Computed values

CaZnSi2N4 (I-4) (at 300 K) was studied in r²SCAN, where its lattice thermal conductivity along the a axis within a single 100 nm grain equals 5.6 W/(m·K), its intragrain lattice thermal conductivity along b for a grain size of 100 nm equals 5.6 W/(m·K) and its lattice thermal conductivity along the c axis within a single 100 nm grain equals 4.3 W/(m·K).
Within r²SCAN, Sb-121 Mossbauer data on Ag2Au8Sb (P4/mmm) is found to have a Sb isomer shift δ (vs. InSb) of -2.06 mm/s, a Sb quadrupole coupling constant of -1.52 mm/s, a zz component of the Sb electric-field-gradient tensor in its principal axis system of 3.46 ×10²¹ V/m² and an EFG asymmetry parameter η at the Sb site of 0.00.
A V_{Ba} center in KBaYSi2O7 (P21/c) was studied in HSE06 (remark: further charges may be stable), where its ε(+1/0) − Ev equals 0.23 eV, its Ec − ε(+1/0) equals 6.25 eV, its ε(0/-2) − Ev equals 0.98 eV and its Ec − ε(0/-2) equals 5.50 eV.
Within r2SCAN+rVV10, W2C(010) on top of cubic BN(110) is found to have a minimum interfacial distance of 1.73 angstrom and an interfacial dipole of -0.681 eV.
Within r2SCAN+rVV10, amorphous Hf14.2Al13.8Zr11.4O37.5N23 (remark: a learned potential made the glass) is found to have a site-averaged Al Born charge of 2.92 e, a site-averaged Hf Born charge of 4.76 e, a site-averaged N Born charge of -3.04 e, a site-averaged O Born charge of -2.50 e and a site-averaged Zr Born charge of 4.85 e.
Within r²SCAN, Mn3FeRh2As3 (Amm2) is found to have an occupation n_3d per Mn atom of 5.5, a DOS-weighted average of E − EF over occupied Mn 3d states of -3.39 eV, an occupation n_3d per Fe atom of 6.8, a DOS-weighted average of E − EF over occupied Fe 3d states of -2.81 eV, an occupation n_4d per Rh atom of 8.4 and a DOS-weighted average of E − EF over occupied Rh 4d states of -2.94 eV.
LuMn2Sn2 (I4/mmm) was studied in PBEsol+DMFT (remark: not the ground state), where its largest screened d-shell local moment in the paramagnetic phase equals 2.949 μB and its largest equal-time local magnetic moment of any d shell equals 3.244 μB.
K2LaAtO6 (Fm-3m) was studied in HSE06, where its calculated bandgap energy equals 2.4 eV.